{"formula": "Mg4ZnO5", "sg": "C2/m", "case": "Zr(Mg)", "xc": "the study of a defect in DD-RSH-CAM (with r²SCAN's lattice and size correction)", "donor level below the CBM (DD-RSH-CAM) [eV]": 0.64, "DD-RSH-CAM energy separation between the deepest defect level and the nearer of the VBM and CBM [eV]": 1.25}